DFT results

ZnIn2GeN4(102) surface [I-42m]
functional: r2SCAN+rVV10
E_vac − E_VBM: 5.3 eV

HfTiO4 (hafnium titanate) [P2/c], (010)-oriented surface, terminated by 2 O over Ti, from the bulk band edges
functional: HSE06
E_vac − E_VBM: 8.5 eV

InF3 [R-3c], (0001) surface, ending in half a plane of F over In, from the bulk band edges
functional: HSE06
E_vac − E_VBM: 12.9 eV